First-principles data

Within r²SCAN, TiMn3Ir2Al2 (P-4m2) is found to have a ρλ along the worst axis of 135 ×10⁻¹⁶ Ω m².
GdScZn4 (P6/mmm) was studied in r²SCAN, where its ρλ along the worst axis equals 15.2 ×10⁻¹⁶ Ω m² and its spin polarization of the current equals 12 %.